At the DFT-PBEsol level, rocksalt ZrC [Fm-3m, No. 225] shows a volume of the conventional unit cell of 102.0 Å³ and a number of formula units Z of 4.

According to DFT-PBEsol, InScSi2O7 [C2, No. 5] has a volume of the conventional unit cell of 258.1 Å³ and a number of atoms in the cell of 22.

At the SevenNet-0 (machine-learned potential) level, FePd8 [I4/mmm, No. 139] shows a volume of the conventional unit cell (18 atoms) of 272.7 Å³ and a volume per atom of 15.15 Å³.

At the DFT-r2SCAN level, NbTiO4 [Cm, No. 8] shows a volume of the conventional unit cell of 303.8 Å³ and a number of atoms in the cell of 24.

At the HSEsol level, BiIn31Sn8S32 [R3, No. 146] shows a volume of the conventional unit cell (hexagonal axes) of 5718 Å³ and a number of atoms in the cell of 216.

According to DFT-r2SCAN, LaY2Ni9 [R-3m, No. 166] has a volume of the conventional unit cell (hexagonal axes) of 520.2 Å³ and a number of atoms in the cell of 36.

According to DFT-r2SCAN, MgZnO2 [R3m, No. 160] has a volume of the conventional unit cell (hexagonal axes) of 283.8 Å³, a number of formula units Z of 6 and a volume per atom of 11.82 Å³.

At the DFT-r2SCAN level, Sr2AuSb [Fm-3m, No. 225] shows a volume of the conventional unit cell (Z = 4) of 491.0 Å³.